First-principles data

| Formula | Symmetry | Case | Theory | Result |
|---|---|---|---|---|
| Sr2CuF7 | C2/c | - | DFT-r2SCAN | field gradient Vzz (Sr) -3.87 ×10²¹ V/m²; field gradient's asymmetry (Sr) 0.96; quadrupole coupling size (Sr) 28.5 MHz; highest NQR line (Sr) 4.38 MHz; field gradient Vzz (Cu) -29.5 ×10²¹ V/m²; field gradient's asymmetry (Cu) 0.04 |
| LaMg2TaN4 | Pmn2_1 | - | DFT-r2SCAN | electron Frohlich coupling 1.21; electron polaron binding 80 meV; electron polaron mass 0.70 m_e; hole Frohlich coupling 2.49; hole polaron binding 166 meV; hole polaron mass 3.5 m_e |
| Al3B3N3SbP2 | P31m | +0.75% biaxial strain in the (0001) plane | PET-OMat-S (machine-learned potential) | energy relative to the unstrained cell 1.463 meV/atom; mean in-plane stress, positive in tension 2.526 GPa |
| CdC2H3PO3·H2O | Pmn21 | - | r²SCAN+rVV10 | vibrational free energy (50 K) 175 meV/atom; vibrational free energy (100 K) 173 meV/atom; vibrational free energy (200 K) 165 meV/atom; vibrational free energy (298 K) 152 meV/atom; vibrational free energy (600 K) 89 meV/atom; vibrational free energy (1000 K) -38 meV/atom |